{"compound": "Sr₆Zn₃Ga₂Ge₂Se₁₆", "space_group": "I2₁3", "method": "r²SCAN+rVV10", "unit cell volume [Å³]": 3068, "number of formula units Z": 4}
{"compound": "TlInCuCl2Br2", "space_group": "I4mm", "method": "GGA-PBEsol", "cell volume V [Å³]": 352.2, "number of formula units Z": 2}
{"compound": "V3Rh2Pt", "space_group": "P4/mmm", "method": "r2SCAN meta-GGA", "cell volume (6 atoms) [Å³]": 81.63}
{"compound": "Sc₄VN₅", "space_group": "R3̄m", "method": "GGA-PBEsol", "volume of the unit cell (hexagonal axes) [Å³]": 315.2, "number of atoms in the cell": 30}
{"compound": "Cd₃Hg₃Se₂S₄", "space_group": "Cm", "method": "HISS", "cell volume [Å³]": 632.2, "number of atoms in the cell": 24}
{"compound": "BaNbB₄", "space_group": "P6/mmm", "method": "TM", "unit cell volume (Z = 1) [Å³]": 69.84}
{"compound": "ZrFe₂OsB₂", "space_group": "Cmmm", "method": "MS-B86bl", "unit cell volume (Z = 2) [Å³]": 136.4, "volume per atom [Å³]": 11.37}
{"compound": "CsGaCl3", "space_group": "Pm-3m", "method": "optB86b-vdW", "unit cell volume [Å³]": 135.3, "number of atoms in the cell": 5}